Computed values

compound; space group; system; method; result; experimental value
Cs2PbBr6; Fm-3m; -; TM; calculated band gap 0.39 eV; -
Sb2Se3 (antimony triselenide); C2/m, no. 12; hole carriers; HSE06 + SOC; "Seebeck coefficient at 300 K (doping 1e+18 per cm³) 467 μV/K; Seebeck coefficient at 300 K (doping 1e+19 per cm³) 278 μV/K; Seebeck coefficient at 300 K (doping 1e+20 per cm³) 137 μV/K; Seebeck coefficient at 300 K (doping 1e+21 per cm³) 57 μV/K"; -
SrMg2Sn2O7; I4/mmm; -; r2SCAN; "elastic constant (C11) 304 GPa; elastic constant (C12) 107 GPa; elastic constant (C13) 88.3 GPa; elastic constant (C33) 247 GPa; elastic constant (C44) 83.9 GPa; elastic constant (C66) 103 GPa"; -
tetragonal MgGeP2 (101)/hexagonal BeO (10-10) junction; -; -; r2SCAN+rVV10; "work of separation 0.80 J/m²; shortest distance across 2.06 Å; interface dipole 1.06 eV"; -
FeCu2Ba2O6; R-3m, no. 166; -; r2SCAN+U; volume 14.1 Å³ per atom; -
Y3SbO7; Cmcm, no. 63; -; r2SCAN; static dielectric constant 24.6; -
In5RhY; P4/mmm, no. 123; -; r2SCAN; "unscreened plasma energy of free electrons 4.89 eV; least unscreened plasma energy over polarisations 4.14 eV; lowest plasmon 12.37 eV; plasmonic quality −ε1/ε2 at 633 nm 0.05; sunlight absorbed by an opaque piece 39 %; daylight through a 10 nm film 18 %"; -
Y6NSe3S2; C2/m, no. 12; -; r2SCAN; formation energy -2.07 eV per atom; -
PmCs3Sb2O6; P-3m1, no. 164; -; r2SCAN; "electrons per atom (filled shells, Cs 5p) 5.9; band centre from the valence band top (filled shells, Cs 5p) -7.36 eV; electrons per atom (filled shells, Pm 5d) 1.3; band centre from the valence band top (filled shells, Pm 5d) -2.83 eV; electrons per atom (filled shells, Sb 5s) 1.3; band centre from the valence band top (filled shells, Sb 5s) -6.40 eV"; -
CaPbSeO6; P312; -; HSE06; formation energy -1.21 eV per atom; -
FeCo2CuN; P4/mmm; -; r2SCAN; "reflectance (450 nm) 48 %; reflectance (550 nm) 50 %; reflectance (633 nm) 46 %; reflectance (650 nm) 47 %"; -
AgCa2TeO6; P1, no. 1; -; r2SCAN; distance to the next valence band of its spin 0.25 eV; -
ZnPtNi; Cm, no. 8; -; r2SCAN + SOC; "magnetic anisotropy constant 0.66 MJ/m³; magnetic anisotropy energy 0.16 meV per magnetic atom; spin magnetisation 0.20 T"; -
MnAu4; I4/m; -; LDA (VWN); "density of states within about 0.2 eV of the Fermi level 0.328 states/eV per atom; spin polarisation near the Fermi level -7.36 %; largest spin moment on one atom 3.969 μB"; ordered moment = 4.15 μB (for Mn, ordered alloy)
1L-PtS2/1L-PbI2; -; -; r2SCAN+rVV10; "binding energy 10.67 meV/Å²; spacing 3.561 Å"; -
RhInCa2O6; P2_1/c, no. 14; -; r2SCAN; calculated least direct gap 0.17 eV; -
LaTmO3; Pnma; interstitial Tm, in the growth that favours it most; r2SCAN with HSE06 band edges; formation energy with Fermi level in mid gap 2.03 eV; -
Sn3Sb; P4/mmm; -; r2SCAN+rVV10; "permittivity at 633 nm (ε1) -37; permittivity at 633 nm (ε2) 14"; -
MoCuSbO6; P4_2nm, no. 102; -; r2SCAN+U; "calculated least direct gap 0.71 eV; calculated band gap with spin-orbit coupling 0.56 eV"; -
RbZr2(AsO4)3; R-3c; -; r2SCAN; "energy above hull 0.0 meV/atom; cohesive energy 5.33 eV/atom; density 3.83 g/cm³"; -
PtNbGe; Pnma, no. 62; -; r2SCAN; bulk modulus 204 GPa; -
AuPd6Mn; P4/mmm, no. 123; -; r2SCAN; "states at the Fermi level per eV per atom of its element (Mn 3d) 0.15; states at the Fermi level per eV per atom of its element (Pd 4d) 0.95; states at the Fermi level per eV per atom of its element (Au 5d) 0.20"; -
PtCuTe4; P2/m, no. 10; -; r2SCAN+rVV10; "electrons per atom (filled shells, Te 5p) 4.2; band centre from the Fermi level (filled shells, Te 5p) -3.32 eV"; -
CaLaPtZn; Amm2; -; r2SCAN; "interband ε2 (3 eV) 8.7; interband ε2 (5 eV) 5.0"; -